First-principles data

Sc5PSe4 (I4/m, no. 87), +1.6% [100] uniaxial strain
functional: DFT-LDA
density of states within about 0.2 eV of the Fermi energy: 0.521 states/eV per atom

NbTe2 (niobium ditelluride) (R3m, no. 160)
functional: mBEEF
density of states within about 0.2 eV of the Fermi energy: 0.905 states/eV per atom
avg. Fermi velocity v_F: 2.666 10⁵ m/s

Ta2W4Ru (R-3m, no. 166)
functional: r²SCAN+SOC
density of states within about 0.2 eV of the Fermi energy: 0.500 states/eV per atom

KGaOSe (Pmm2)
functional: DFT-LDA
density of states within about 0.2 eV of the Fermi energy: 0.208 states/eV per atom
avg. Fermi velocity v_F: 3.838 10⁵ m/s

Sc2AuTl (P4/mmm, no. 123)
functional: r2SCAN meta-GGA
density of states within about 0.2 eV of the Fermi energy: 0.717 states/eV per atom
avg. Fermi velocity v_F: 3.871 10⁵ m/s
G_VRH: 33.67 GPa
polycrystalline Young's modulus (Hill): 89.64 GPa
elastic constant C11: 123.5 GPa
elastic constant C12: 67.78 GPa

Cs2TaBr6 (Fm-3m, no. 225)
functional: BEEF-vdW
density of states within about 0.2 eV of the Fermi energy: 1.368 states/eV per atom
G_VRH: 4.87 GPa
polycrystalline Young's modulus (Hill): 12.50 GPa
elastic constant C11: 13.90 GPa
elastic constant C12: 7.53 GPa
elastic constant C44: 6.47 GPa

PdRhIn2 (Fm-3m, no. 225)
functional: BEEF-vdW
density of states within about 0.2 eV of the Fermi energy: 0.553 states/eV per atom
avg. Fermi velocity v_F: 6.418 10⁵ m/s
G_VRH: 27.31 GPa
polycrystalline Young's modulus (Hill): 76.15 GPa
elastic constant C11: 130.4 GPa
elastic constant C12: 114.6 GPa

La2Ir3NiP4 (P-4m2, no. 115), [110]–[001] shear strain: +2.4%
functional: SCAN+rVV10
remark: doubtful: the cells may differ in a second way, such as a distortion that only some of them made, so their differences needn't come from the stated change
density of states within about 0.2 eV of the Fermi energy: 0.540 states/eV per atom

W2MoO6 (P-31m)
functional: LAK
density of states within about 0.2 eV of the Fermi energy: 0.392 states/eV per atom

Rb2TaMnF6 (Fm-3m)
functional: SCAN+rVV10
density of states within about 0.2 eV of the Fermi energy: 0.349 states/eV per atom
spin polarization near E_F: -99.49 %
highest spin moment of any atom: 4.503 μB

CoPdCu2In (P3m1, no. 156), same cell size and shape as CoPdAu2In
functional: AM05
density of states within about 0.2 eV of the Fermi energy: 1.408 states/eV per atom
spin polarization near E_F: -71.25 %
highest spin moment of any atom: 1.905 μB

Ti3TaZn2 (P-3m1, no. 164), same cell size and shape as Ti3TaSn2
functional: optPBE-vdW
density of states within about 0.2 eV of the Fermi energy: 1.533 states/eV per atom

CaAgCuSi2 (I-4m2, no. 119)
functional: DFT-LDA
density of states within about 0.2 eV of the Fermi energy: 0.271 states/eV per atom
G_VRH: 51.63 GPa
polycrystalline Young's modulus (Hill): 132.4 GPa
elastic constant C11: 169.4 GPa
elastic constant C12: 43.74 GPa
elastic constant C13: 77.08 GPa

Au3Ag (Pmm2), at 4.5 GPa
functional: vdW-DF-cx
density of states within about 0.2 eV of the Fermi energy: 0.331 states/eV per atom
avg. Fermi velocity v_F: 10.06 10⁵ m/s

TaNb2VC4 (P3m1, no. 156)
functional: HSE06 hybrid DFT
density of states within about 0.2 eV of the Fermi energy: 0.512 states/eV per atom

ScNb4Cu (P4/mmm, no. 123), same cell size and shape as ScZr4Cu
functional: vdW-DF2
density of states within about 0.2 eV of the Fermi energy: 1.780 states/eV per atom

Sr3Au4Cu2 (C2/m, no. 12)
functional: r2SCAN meta-GGA
density of states within about 0.2 eV of the Fermi energy: 0.363 states/eV per atom

Au5Cu(010) (Amm2, no. 38), slab thickness = 4.3 Å
functional: HSE06 hybrid DFT
remark: doubtful
density of states within about 0.2 eV of the Fermi energy: 0.209 states/eV per atom

CaIn3 (Pm-3m)
functional: MS1
density of states within about 0.2 eV of the Fermi energy: 0.455 states/eV per atom

La2Pd3Zn6(10-10) (P-62m, no. 189), slab thickness = 19.8 Å
functional: HISS
density of states within about 0.2 eV of the Fermi energy: 0.401 states/eV per atom

Mo4CoRh (F-43m, no. 216)
functional: MS-B86bl
density of states within about 0.2 eV of the Fermi energy: 0.715 states/eV per atom
spin polarization near E_F: 5.74 %
highest spin moment of any atom: 1.851 μB

Ca2VO4 (I4/mmm, no. 139)
functional: DFT (PBEsol)
density of states within about 0.2 eV of the Fermi energy: 0.317 states/eV per atom
spin polarization near E_F: 81.43 %
highest spin moment of any atom: 0.581 μB

TaAg8 (I4/mmm, no. 139), (001) biaxial strain, ε_∥ = +1.6%, ε_⊥ = 0
functional: HSE06 hybrid DFT
density of states within about 0.2 eV of the Fermi energy: 0.520 states/eV per atom

TaRh2Al (P4/mmm, no. 123)
functional: r2SCAN meta-GGA
density of states within about 0.2 eV of the Fermi energy: 0.475 states/eV per atom
avg. Fermi velocity v_F: 6.243 10⁵ m/s

ZrAu (P4/nmm, no. 129)
functional: DFT (PBEsol)
density of states within about 0.2 eV of the Fermi energy: 0.531 states/eV per atom
avg. Fermi velocity v_F: 5.069 10⁵ m/s
G_VRH: 63.44 GPa
polycrystalline Young's modulus (Hill): 166.0 GPa
elastic constant C11: 194.4 GPa
elastic constant C12: 121.0 GPa

Ba3BiO (Pm-3m)
functional: HSE06 hybrid DFT
density of states within about 0.2 eV of the Fermi energy: 0.486 states/eV per atom

Nb5TiC6 (C2/m), (010) surface, 4.7 Å film
functional: r2SCAN meta-GGA
density of states within about 0.2 eV of the Fermi energy: 0.577 states/eV per atom

TmBi2O4Br (P4/mmm, no. 123), (001) biaxial strain, ε = -0.75%
functional: HSE06 hybrid DFT
density of states within about 0.2 eV of the Fermi energy: 0.371 states/eV per atom
spin polarization near E_F: -100 %
highest spin moment of any atom: 1.945 μB

InGeTe2 (R-3m, no. 166), (0001) biaxial strain, ε = +3%
functional: DFT (PBEsol)
density of states within about 0.2 eV of the Fermi energy: 0.427 states/eV per atom
avg. Fermi velocity v_F: 7.624 10⁵ m/s
unscreened plasma energy averaged over polarisation directions: 5.444 eV
in-plane Drude plasma frequency: 5.252 eV
ħω_p,c: 5.809 eV
(ρλ)_avg over directions: 15.18 10⁻¹⁶ Ω m²

Hf4CuZnN2 (P-6m2, no. 187)
functional: HSE06 hybrid DFT
remark: doubtful: the k-mesh, or the interpolation on it, may be too coarse
density of states within about 0.2 eV of the Fermi energy: 0.414 states/eV per atom

Ti3Ir2Pt (P4/mmm), +2.4% biaxial strain in the (001) plane, other dimensions held
functional: HISS+SOC
density of states within about 0.2 eV of the Fermi energy: 0.545 states/eV per atom
ΔE vs. the undeformed cell: 29.52 meV/atom
average in-plane normal stress (+ tensile, − compressive): 12.60 GPa

ScGe3(001) (Cmcm, no. 63), slab thickness = 7.6 Å
functional: DFT-LDA
density of states within about 0.2 eV of the Fermi energy: 0.413 states/eV per atom